| Formula | Symmetry | Functional | Result |
|---|---|---|---|
| DyY₃Ni₂Ge₆ (dysprosium yttrium nickel germanide) | No. 191 | MACE-MPA-0 (machine-learned potential) | volume of the unit cell (12 atoms) 238.4 Å³ |
| Pd₅B₂ (palladium boride) | No. 164 | r2SCAN meta-GGA | volume of the unit cell 89.67 Å³; number of atoms in the cell 7 |
| IrCu₂Te₆ (iridium copper telluride) | No. 162 | DFT (PBEsol) | volume of the unit cell 208.7 Å³; number of atoms in the cell 9; volume per atom 23.19 Å³ |
| YRhTiO₅ (yttrium rhodium titanium oxide) | No. 4 | r2SCAN meta-GGA | volume of the unit cell (16 atoms) 184.8 Å³ |